Calculated properties

Calculations on CdIr5NiMgB2 (space group P2/m, no. 10) with r²SCAN yield a volume of the conventional unit cell of 261.0 Å³, a number of atoms in the cell of 20 and a volume per atom of 13.05 Å³.

Calculations on HgCd4S2Te2Se (space group Cm, no. 8) with Stillinger-Weber (force field) yield a unit cell volume (20 atoms) of 576.3 Å³.

With MACE-MPA-0 (machine-learned potential), we obtain for the Ce-Y-Li-In compound CeYLi4In2 (space group P4/mmm, no. 123) a unit cell volume of 165.7 Å³ and a number of formula units Z of 1.

With HSE, we obtain for Mg2HfAl (space group P4/mmm) a conventional cell volume of 78.60 Å³ and a number of atoms in the cell of 4.